Computed values

Compound	Space group	Functional	Result
RbNa(NH2)2	Pnma	r²SCAN+rVV10	root-mean-square displacement of Rb along one axis at 298 K 0.159 Å; root-mean-square displacement of Na along one axis at 298 K 0.144 Å; root-mean-square displacement of N along one axis at 298 K 0.159 Å; root-mean-square displacement of H along one axis at 298 K 0.229 Å
AuAlSe2	P42/m	r²SCAN+rVV10	root-mean-square displacement of Au along one axis at 298 K 0.160 Å; root-mean-square displacement of Al along one axis at 298 K 0.150 Å; root-mean-square displacement of Se along one axis at 298 K 0.149 Å
BeSiAsP	I212121	r2SCAN	root-mean-square displacement of Be along one axis at 298 K 0.088 Å; root-mean-square displacement of Si along one axis at 298 K 0.074 Å; root-mean-square displacement of As along one axis at 298 K 0.073 Å; root-mean-square displacement of P along one axis at 298 K 0.074 Å
trigonal CdPtCl6	#163	r²SCAN+rVV10	root-mean-square displacement of Cd along one axis at 298 K 0.149 Å; root-mean-square displacement of Pt along one axis at 298 K 0.123 Å; root-mean-square displacement of Cl along one axis at 298 K 0.154 Å
orthorhombic BaZnMnTe3	#63	r²SCAN+rVV10	root-mean-square displacement of Ba along one axis at 298 K 0.131 Å; root-mean-square displacement of Zn along one axis at 298 K 0.122 Å; root-mean-square displacement of Mn along one axis at 298 K 0.140 Å; root-mean-square displacement of Te along one axis at 298 K 0.116 Å
GaAlO2	R-3m	r2SCAN	root-mean-square displacement of Ga along one axis at 298 K 0.084 Å; root-mean-square displacement of Al along one axis at 298 K 0.054 Å; root-mean-square displacement of O along one axis at 298 K 0.059 Å
monoclinic SnSbSe3	#11	r²SCAN+rVV10	root-mean-square displacement of Sn along one axis at 298 K 0.126 Å; root-mean-square displacement of Sb along one axis at 298 K 0.122 Å; root-mean-square displacement of Se along one axis at 298 K 0.125 Å
cubic potassium bromide	#221	r²SCAN+rVV10	root-mean-square displacement of K along one axis at 298 K 0.158 Å; root-mean-square displacement of Br along one axis at 298 K 0.146 Å
monoclinic BaCaSbF7	#14	r2SCAN	root-mean-square displacement of Ba along one axis at 298 K 0.122 Å; root-mean-square displacement of Ca along one axis at 298 K 0.111 Å; root-mean-square displacement of Sb along one axis at 298 K 0.105 Å; root-mean-square displacement of F along one axis at 298 K 0.145 Å
tetragonal MgPtTeO6	#102	r2SCAN	root-mean-square displacement of Mg along one axis at 298 K 0.065 Å; root-mean-square displacement of Pt along one axis at 298 K 0.046 Å; root-mean-square displacement of Te along one axis at 298 K 0.048 Å; root-mean-square displacement of O along one axis at 298 K 0.074 Å
NiFe2(PO4)3	R-3c	r²SCAN+U	root-mean-square displacement of Ni along one axis at 298 K 0.081 Å; root-mean-square displacement of Fe along one axis at 298 K 0.072 Å; root-mean-square displacement of P along one axis at 298 K 0.070 Å; root-mean-square displacement of O along one axis at 298 K 0.104 Å
tetragonal GaMoO4	#109	r²SCAN+U	root-mean-square displacement of Ga along one axis at 298 K 0.062 Å; root-mean-square displacement of Mo along one axis at 298 K 0.054 Å; root-mean-square displacement of O along one axis at 298 K 0.070 Å
monoclinic Sr3NiScO6	#15	r²SCAN+U	root-mean-square displacement of Sr along one axis at 298 K 0.073 Å; root-mean-square displacement of Ni along one axis at 298 K 0.060 Å; root-mean-square displacement of Sc along one axis at 298 K 0.064 Å; root-mean-square displacement of O along one axis at 298 K 0.081 Å
rhombohedral Mg2MnSnO6	#146	r²SCAN+U	root-mean-square displacement of Mg along one axis at 298 K 0.068 Å; root-mean-square displacement of Mn along one axis at 298 K 0.051 Å; root-mean-square displacement of Sn along one axis at 298 K 0.053 Å; root-mean-square displacement of O along one axis at 298 K 0.067 Å
tetragonal MgCd3Te4	#121	r²SCAN+rVV10	root-mean-square displacement of Mg along one axis at 298 K 0.145 Å; root-mean-square displacement of Cd along one axis at 298 K 0.154 Å; root-mean-square displacement of Te along one axis at 298 K 0.132 Å
tetragonal lithia	#136	r2SCAN	root-mean-square displacement of Li along one axis at 298 K 0.111 Å; root-mean-square displacement of O along one axis at 298 K 0.090 Å
monoclinic AgScP2O7	#14	r2SCAN	root-mean-square displacement of Ag along one axis at 298 K 0.181 Å; root-mean-square displacement of Sc along one axis at 298 K 0.075 Å; root-mean-square displacement of P along one axis at 298 K 0.076 Å; root-mean-square displacement of O along one axis at 298 K 0.105 Å
SbSiSe3	R-3	r²SCAN+rVV10	root-mean-square displacement of Sb along one axis at 298 K 0.138 Å; root-mean-square displacement of Si along one axis at 298 K 0.115 Å; root-mean-square displacement of Se along one axis at 298 K 0.126 Å
orthorhombic Gd7YO12	#24	r2SCAN	root-mean-square displacement of Gd along one axis at 298 K 0.065 Å; root-mean-square displacement of Y along one axis at 298 K 0.064 Å; root-mean-square displacement of O along one axis at 298 K 0.078 Å
K3SbSe3	P213	r²SCAN+rVV10	root-mean-square displacement of K along one axis at 298 K 0.163 Å; root-mean-square displacement of Sb along one axis at 298 K 0.145 Å; root-mean-square displacement of Se along one axis at 298 K 0.150 Å
monoclinic NaGaCr2O8	#12	r2SCAN	root-mean-square displacement of Na along one axis at 298 K 0.141 Å; root-mean-square displacement of Ga along one axis at 298 K 0.090 Å; root-mean-square displacement of Cr along one axis at 298 K 0.088 Å; root-mean-square displacement of O along one axis at 298 K 0.118 Å
Li2MnBr4	Cmmm	r²SCAN+U	root-mean-square displacement of Li along one axis at 298 K 0.198 Å; root-mean-square displacement of Mn along one axis at 298 K 0.133 Å; root-mean-square displacement of Br along one axis at 298 K 0.131 Å
C4H10N2O10Zn	C2/c	r²SCAN+rVV10	root-mean-square displacement of N along one axis at 298 K 0.151 Å; root-mean-square displacement of H along one axis at 298 K 0.194 Å; root-mean-square displacement of Zn along one axis at 298 K 0.135 Å; root-mean-square displacement of C along one axis at 298 K 0.143 Å; root-mean-square displacement of O along one axis at 298 K 0.175 Å
Ta3Cr3N	Fd-3m	r2SCAN	root-mean-square displacement of Ta along one axis at 298 K 0.053 Å; root-mean-square displacement of Cr along one axis at 298 K 0.059 Å; root-mean-square displacement of N along one axis at 298 K 0.058 Å